Simulation summary

compound & space group & theory & formation energy [eV per atom] \\
\hline
K2VO(P2O7) & P4bm & r2SCAN+U & -2.57 \\
rhombohedral Pt$_3$AlO$_6$ & R3m & r2SCAN & -1.05 \\